* Ti4C (C2/m): r²SCAN conventional cell volume (150 atoms) 2224 Å³
* Na2TaNbO6 (R3): MACE-MPA-0 (machine-learned potential) conventional cell volume (hexagonal axes) 372.2 Å³, number of atoms in the cell 30, volume per atom 12.41 Å³
* Ag9Cu (P4/mmm): EAM (force field) conventional cell volume (Z = 1) 166.7 Å³, volume per atom 16.67 Å³
* ZnIn2SiP4 (I-42m): HSE06 conventional cell volume 356.1 Å³, number of formula units Z 2
* FeCo4In5 (P4/mmm): r²SCAN (remark: doubtful) conventional cell volume 154.7 Å³, number of atoms in the cell 10
* Mg2Cd2S3Se (Cmm2): HSE06 conventional cell volume 398.0 Å³, number of atoms in the cell 16, volume per atom 24.88 Å³
* CaCrF6 (R-3m): mBEEF conventional cell volume (hexagonal axes, 24 atoms) 285.3 Å³, volume per atom 11.89 Å³
* BaMg3Te4 (Pm-3m): r²SCAN conventional cell volume (Z = 1) 256.2 Å³, volume per atom 32.03 Å³
* PdAu5 (Cmmm): r²SCAN+rVV10 conventional cell volume 201.2 Å³, number of formula units Z 2
* Ag2TiSnO6 (P2): r²SCAN+rVV10 conventional cell volume 988.8 Å³, number of atoms in the cell 80, volume per atom 12.36 Å³
* CrFe2Ir9 (P-3m1): MACE-MPA-0 (machine-learned potential) conventional cell volume (12 atoms) 168.4 Å³
* BiInS3 (R-3): MACE-MPA-0 (machine-learned potential) conventional cell volume (hexagonal axes) 756.1 Å³, number of atoms in the cell 30
* TaF4 (Fmmm): r²SCAN+rVV10 conventional cell volume (Z = 4) 255.2 Å³
* RuRh4Ti5 (P4/mmm): HSEsol conventional cell volume 142.0 Å³, number of formula units Z 1
* Gd2CrO6 (C2/c): r²SCAN conventional cell volume (72 atoms) 954.7 Å³, volume per atom 13.26 Å³